Within DFT (r2SCAN), Ba2N in R-3m is found to have a unit cell volume (hexagonal axes) of 320.2 Å³, a number of atoms in the cell of 9 and a volume per atom of 35.58 Å³.

PtCu2 in I41/amd was studied in r2SCAN+rVV10, where its unit cell volume equals 304.3 Å³ and its number of formula units Z equals 8.

Within HISS, NaScO2 in I-42d is found to have a unit cell volume of 242.3 Å³ and a number of atoms in the cell of 16.

Within r2SCAN+SOC, Ti4ZnPt in Cmmm is found to have a unit cell volume (12 atoms) of 190.8 Å³ and a volume per atom of 15.90 Å³.